Calculated properties

Formula, Space group, System, Functional, Remark, Result, measured
Y(CN2)F, P2_1/m, antisite nitrogen on the fluorine sublattice, r2SCAN with HSE06 band edges, -, unpaired electrons (charge +2) 0.00; unpaired electrons (charge +1) 1; unpaired electrons (charge 0) 0.00; unpaired electrons (charge -1) 1; unpaired electrons (charge -2) 0.00, -
lithium niobate-type MgTiO3, -, -, r2SCAN, -, quadrupole coupling size (Ti) 16.1 MHz; highest NQR line (Ti) 3.45 MHz; field gradient Vzz (O) 2.30 ×10²¹ V/m²; field gradient's asymmetry (O) 0.85; quadrupole coupling size (O) 1.42 MHz; highest NQR line (O) 0.385 MHz, -
NiGe, P4/nmm, on the lattice of NiSi, r2SCAN, -, lowest optical phonon at the zone centre (negative if imaginary) 158.7 cm⁻¹, -
CaZr(BO3)2, R-3, at 600 K, r2SCAN, -, lattice thermal conductivity within one 100 nm grain (a) 3.5 W/(m K); lattice thermal conductivity within one 100 nm grain (b) 3.5 W/(m K); lattice thermal conductivity within one 100 nm grain (c) 2.1 W/(m K), -
Heusler Pd2HfAl, -, (331) slab, r2SCAN, -, surface energy 1.7 J/m2, -
HfW3N2, P4mm, -, PBEsol, -, lowest optical phonon at the zone centre (negative if imaginary) 109.1 cm⁻¹, -
beta-MoO3, P2_1/c, "(010) slab, outermost layer O, subsurface a half-occupied layer of O and Mo, from the bulk band edges", r2SCAN, -, surface electron affinity 6.3 eV, MoO3 (Pnma): surface electron affinity = 6.4 eV
ScCrPd6, P4/mmm, -, r2SCAN, "metallic, and in good metals electrons carry most of the heat", bulk over shear modulus 2.80; longitudinal sound speed 4.88 km/s; transverse sound speed 2.40 km/s; mean sound speed 2.69 km/s; Debye temperature 323 K; minimum lattice thermal conductivity 0.87 W/(m K), -
MgSnTeO6, P321, -, HSE06, -, calculated band gap 4.1 eV, -
CaFe2I8, C2/m, -, r2SCAN+U+rVV10 shifted to the HSE06 gap, -, calculated onset above band gap 0.04 eV; onset of direct absorption at 10 per μm 2.29 eV; direct absorption at 589 nm 0.00 per μm; efficiency of an ideal solar cell 0.5 μm thick by direct absorption 19.1 %, -
Ca12Pd6Bi, Im-3, -, r2SCAN, -, permittivity at 633 nm (ε1) -0.43; permittivity at 633 nm (ε2) 9.5, -
Pd8GaAs2, Immm, -, r2SCAN, -, quadrupole coupling size (As) 20.8 MHz; highest NQR line (As) 10.4 MHz, -
Mg3Te2Se, Cc, selenium-site fluorine, r2SCAN+rVV10 with HSE06 band edges, -, transition level above valence band (+1/0) 2.32 eV; transition level below conduction band (+1/0) 0.88 eV; transition level above valence band (0/-1) 2.54 eV; transition level below conduction band (0/-1) 0.67 eV, -
SrPt2Bi2, P2_1/m, -, r2SCAN+rVV10, -, calculated band gap 0.0 eV, "SrPt2Bi2 (CaBe2Ge2 type, P4/nmm): band gap = 0 eV (a metal, no gap)"
Si2S3O, C2, -, PBEsol, -, highest zone-centre vibration of the computed cell 936.5 cm⁻¹; energy of mixing from SiS2 and SiO2 in the I-42d structure 66.46 meV/atom, -
M'-type GdTaO4, -, "(11-1) slab, outermost layer O, subsurface 2 O", r2SCAN, -, moment within spheres of topmost atoms (Gd) 6.85 μB, -